With DFT-r2SCAN, we obtain for La<sub>2</sub>InSn<sub>5</sub> (space group #55) a DOS at E<sub>F</sub> with SOC of 0.48 per eV per atom. With DFT-r2SCAN, we obtain for La3Ir3Zn2 (space group Cmcm) a DOS at E<sub>F</sub> with SOC of 0.56 per eV per atom and an atomisation energy per atom including spin-orbit effects of 4.83 eV per atom. With DFT-r2SCAN, we obtain for NiCu<sub>14</sub>Au (space group #38) a DOS at E<sub>F</sub> with SOC of 0.33 per eV per atom. Calculations on Sr<sub>2</sub>AuIn (space group #123) with DFT-r2SCAN yield a DOS at E<sub>F</sub> with SOC of 0.62 per eV per atom. Calculations on RhPt<sub>2</sub>Ag (space group #123) with DFT-r2SCAN yield a DOS at E<sub>F</sub> with SOC of 0.96 per eV per atom. Calculations on VWC (space group P3m1) with DFT-r2SCAN yield a DOS at E<sub>F</sub> with SOC of 0.46 per eV per atom and an atomisation energy per atom including spin-orbit effects of 6.94 eV per atom. Calculations on Ca<sub>3</sub>Pa<sub>2</sub>ZrN<sub>6</sub> (space group #12) with DFT-r2SCAN yield a DOS at E<sub>F</sub> with SOC of 0.49 per eV per atom. With DFT-r2SCAN, we obtain for Ag5AuZn6 (space group Immm) a DOS at E<sub>F</sub> with SOC of 0.22 per eV per atom. With DFT-r2SCAN, we obtain for Ti<sub>4</sub>MoIr<sub>5</sub> (space group #123) a DOS at E<sub>F</sub> with SOC of 0.82 per eV per atom. Calculations on MgFeIr<sub>4</sub>Ga<sub>2</sub> (space group #123) with DFT-r2SCAN yield a DOS at E<sub>F</sub> with SOC of 0.17 per eV per atom. With DFT-r2SCAN, we obtain for Zr<sub>3</sub>Ta<sub>2</sub>C<sub>5</sub> (space group #166) a DOS at E<sub>F</sub> with SOC of 0.25 per eV per atom and an atomisation energy per atom including spin-orbit effects of 7.90 eV per atom. Calculations on Y<sub>2</sub>MgAu<sub>3</sub>Zn<sub>4</sub> (space group #115) with DFT-r2SCAN yield a DOS at E<sub>F</sub> with SOC of 0.46 per eV per atom.